First-principles data

We ran r2SCAN, from the optical spectrum on PtAlO<sub>2</sub> [R-3m, rhombohedral] and found that its Drude plasma frequency is 4.85 eV.